monoclinic TiWN3 (space group #12) / r2SCAN / volume of the unit cell (20 atoms): 219.4 Å³
trigonal Fe3Co6GeSi2 (space group #164) / MACE-MPA-0 (machine-learned potential) / volume of the unit cell: 135.7 Å³ / number of formula units Z: 1
monoclinic InGaAlP3 (space group #8) / PBE / volume of the unit cell: 270.1 Å³ / number of formula units Z: 2
tetragonal Nb2Mo (space group #123) / HSE03 / volume of the unit cell (Z = 2): 101.4 Å³ / volume per atom: 16.91 Å³